{"compound": "orthorhombic SnICl", "space_group": "Pnma, #62", "system": "holes", "method": "r2SCAN+SOC", "(PF/τ)_max (300 K) [×10¹⁰ W/(m K² s)]": 22, "(PF/τ)_max (600 K) [×10¹⁰ W/(m K² s)]": 37, "(PF/τ)_max (900 K) [×10¹⁰ W/(m K² s)]": 44}